Simulation summary

Compound	Space group	Functional	Remark	Result
TiB12	No. 225	LAK	-	volume of the unit cell (52 atoms) 397.4 Å³
fcc copper	-	optB88-vdW	-	volume of the conventional unit cell (4 atoms) 47.15 Å³
Nb5W	No. 65	hybrid DFT (HSE06)	-	volume of the unit cell (Z = 2) 209.0 Å³
In2Ga2Al3P7	I-4m2	DFT-PBE	-	unit cell volume (Z = 2) 635.9 Å³
WSc6O12	No. 148	DFT-PBEsol	-	volume of the unit cell (hexagonal axes) 640.8 Å³; number of formula units Z 3
Bi8Al3Ga5	No. 160	DFT-PBEsol	-	volume of the conventional unit cell (hexagonal axes) 1528 Å³; number of atoms in the cell 48
In3Rh4Nb	No. 139	DFT (r2SCAN)	-	unit cell volume (Z = 2) 261.3 Å³
elpasolite cesium lithium lanthanum chloride	-	vdW-DF-cx	-	unit cell volume (40 atoms) 1205 Å³; volume per atom 30.14 Å³
NbBiSe4	No. 65	DFT (r2SCAN)	-	unit cell volume (12 atoms) 338.3 Å³; volume per atom 28.19 Å³
NbW2TaP4	No. 187	DFT-PBEsol	-	unit cell volume 118.7 Å³; number of atoms in the cell 8
NiCrF6	R-3	hybrid DFT (HSE06)	-	cell volume V (hexagonal axes, Z = 3) 294.2 Å³
CsKTeSe	P3m1	hybrid DFT (HSE06)	-	cell volume 180.9 Å³; number of formula units Z 1
Pt3Ir3Rh2	No. 21	DFT-PBEsol	-	unit cell volume (16 atoms) 228.0 Å³; volume per atom 14.25 Å³
Fe2Mn3O2F8	No. 113	DFT (r2SCAN)	-	unit-cell volume (Z = 2) 357.9 Å³; volume per atom 11.93 Å³
Ga6Ag5Mg	No. 12	PET-OMAD-S (machine-learned potential)	-	conventional cell volume (24 atoms) 401.2 Å³
Al2In2N3Sb	No. 156	DFT (LDA)	-	conventional cell volume 128.1 Å³; number of atoms in the cell 8
IrHfLa	No. 129	DFT (r2SCAN)	-	unit-cell volume (6 atoms) 146.8 Å³
TaSiC2	No. 160	DFT-PBEsol	-	conventional cell volume (hexagonal axes) 146.0 Å³; number of atoms in the cell 12; volume per atom 12.17 Å³
LaZrNO2	Pmma	MACE-MPA-0 (machine-learned potential)	-	unit cell volume (10 atoms) 146.7 Å³
B2 AgSc	No. 221	r2SCAN+rVV10	-	cell volume V (2 atoms) 39.32 Å³
BiAgSr	No. 187	DFT-PBEsol	-	unit cell volume (3 atoms) 90.06 Å³
AuFeB8	No. 12	DFT-PBEsol	doubtful	unit-cell volume (20 atoms) 164.3 Å³
Pb2SnCd3Au9	No. 146	MACE-MPA-0 (machine-learned potential)	-	volume of the unit cell (hexagonal axes) 1024 Å³; number of formula units Z 3
GaInSc2O6	No. 164	hybrid DFT (HSE06)	-	unit-cell volume 122.1 Å³; number of formula units Z 1; volume per atom 12.21 Å³
Zr5Ga4	P63/mcm	DFT-PBEsol	-	conventional cell volume 338.8 Å³; number of atoms in the cell 18
IrMnCaGe2	No. 119	SevenNet-l3i5 (machine-learned potential)	-	unit cell volume 181.4 Å³; number of formula units Z 2
CsCl-type PdCa	No. 221	DFT-PBEsol	-	unit cell volume 41.68 Å³; number of atoms in the cell 2
Bi2MoZr6	No. 189	DFT (r2SCAN)	-	unit cell volume (Z = 1) 205.7 Å³
PbGeF8	No. 12	DFT (LDA)	-	conventional cell volume (Z = 2) 245.1 Å³
mitrofanovite Pt3Te4	-	r2SCAN+rVV10	-	unit-cell volume (hexagonal axes) 497.3 Å³; number of atoms in the cell 21
NiPt3Ta	No. 15	PET-OMat-S (machine-learned potential)	-	cell volume V 300.1 Å³; number of atoms in the cell 20
MoV4Si3	No. 140	DFT (r2SCAN)	-	unit-cell volume 424.1 Å³; number of formula units Z 4